DFT results

When Pt₂Pd₃Sb₂ (C2/m, no. 12) is calculated with r2SCAN, the energy above the convex hull is 60 meV/atom, the cohesion energy is 4.44 eV/atom, the DOS at the Fermi level is 0.40 per eV per atom, the band-structure Sommerfeld coefficient γ_band is 6.65 mJ/(mol K²), the crystallographic density D_x is 12.77 g cm⁻³ and the ΔE_f with SOC is -0.311 eV/atom.